Q: What does PET-MAD-S 1.6 (machine-learned potential) give for Ge2Sb2S5 [Cm]?
A: The cell volume V (18 atoms) is 450.7 Å³.

Task: estimate the OFR2 result for ZrSc3Fe2Pd2 [I4mm].
Answer: volume of the unit cell 260.0 Å³ and number of formula units Z 2

Task: estimate the r2SCAN-L result for Ba2NiSbO6 [Fm-3m].
Answer: unit cell volume 520.7 Å³ and number of atoms in the cell 40

Q: What does r2SCAN+rVV10 give for Sn3Se4 [C2/m]?
A: The volume of the unit cell is 384.9 Å³ and the number of atoms in the cell is 14.

Q: What does GGA-PBEsol give for KLiSnS₂ [No. 12]?
A: The unit-cell volume is 517.8 Å³, the number of atoms in the cell is 20 and the volume per atom is 25.89 Å³.

Q: What does MACE-MPA-0 (machine-learned potential) give for RhPd [No. 156]?
A: The unit-cell volume (Z = 2) is 59.13 Å³.

Task: estimate the rMS-RPBEl result for TiNi₆Ge [No. 123].
Answer: volume of the unit cell (8 atoms) 90.15 Å³

Task: estimate the vdW-DF-cx result for Na₂BaBi₃TcO₁₃ [No. 147].
Answer: volume of the unit cell (40 atoms) 645.6 Å³

Q: What does GGA-PBEsol give for HfO₂ [No. 18]?
A: The unit cell volume is 128.8 Å³ and the number of atoms in the cell is 12.

Task: estimate the r2SCAN meta-GGA result for Na₃Fe₄S₆ [No. 8].
Answer: volume of the conventional unit cell 555.6 Å³ and number of atoms in the cell 26

Q: What does PET-MAD-S 1.6 (machine-learned potential) give for hcp Au [P63/mmc]?
A: The conventional cell volume (2 atoms) is 35.74 Å³.

Task: estimate the r2SCAN+rVV10 result for Pr₂OCl₃ [No. 12].
Answer: unit cell volume (Z = 4) 588.0 Å³